First-principles data

When LaH2 on AlN(0001) is calculated with r2SCAN with HSE06 band edges (remark: this method failed its lab check), the n-type Schottky barrier is 0.74 eV and the p-type Schottky barrier is 4.86 eV.